r²SCAN run on Mg₃BeAl₈O₁₆ (magnesium beryllium aluminum oxide) [P6₃mc, #186] finished: electron Frohlich coupling = 1.63, electron polaron binding = 169 meV, electron polaron mass = 0.56 m_e, mean longitudinal polar phonon = 102 meV